{"compound": "SrSnO3", "space_group": "No. 167", "method": "DFT-r2SCAN", "calculated band gap [eV]": 2.56, "expt.": "SrSnO3 (Pnma): optical gap 3.88 eV (298 K, direct allowed transition, undoped, UV-visible absorption)"}
{"compound": "Sc2Ti6As3P", "space_group": "No. 38", "method": "PET-OMAD-S (machine-learned potential)", "isotropic aggregate VS [km/s]": 3.496, "Debye temperature ΘD from the average sound velocity [K]": 458.9}
{"compound": "ZnMoN2", "space_group": "No. 194", "system": "T = 600 K", "method": "DFT-r2SCAN", "third- to second-order force ratio F3/F2 in percent at classical thermal displacements": 16, "percentage contribution of four-phonon processes to the scattering of heat-carrying phonons": 24, "coherence contribution to lattice thermal conductivity in percent": 5}
{"compound": "Sr2CaTe3", "space_group": "No. 164", "system": "T = 600 K", "method": "r²SCAN+rVV10", "third- to second-order force ratio F3/F2 in percent at classical thermal displacements": 28, "percentage contribution of four-phonon processes to the scattering of heat-carrying phonons": 19, "coherence contribution to lattice thermal conductivity in percent": 6}
{"compound": "Tl2(SeH)I", "space_group": "P21/m", "method": "r²SCAN+rVV10", "main component Vzz of the EFG tensor at H [×10²¹ V/m²]": 1.69, "EFG asymmetry parameter η at the H site": 0.01, "magnitude of e²qQ/h at the H site [MHz]": 0.117, "position of the highest-frequency peak in the hydrogen NQR spectrum [MHz]": 0.088, "main component Vzz of the EFG tensor at Se [×10²¹ V/m²]": 34.4, "EFG asymmetry parameter η at the Se site": 0.08}
{"compound": "half-Heusler LaPtBi", "space_group": "No. 216", "method": "r²SCAN+rVV10", "bulk modulus [GPa]": 89}
{"compound": "MnAl2Se2S2", "space_group": "No. 5", "method": "r²SCAN and HSE06", "frequency of the strongest IR mode [cm⁻¹]": 418, "integrated IR intensity (strongest peak) [km/mol]": 616, "infrared intensity sum [km/mol]": 2587, "highest LO frequency of the IR-active modes [cm⁻¹]": 472}
{"compound": "BaTaF7", "space_group": "No. 205", "system": "Ti_{Ta}", "method": "DD-RSH-CAM", "E(0/-) - E_VBM [eV]": 4.78, "E_CBM - E(0/-) [eV]": 6.93, "E(-/2-) - E_VBM [eV]": 8.65}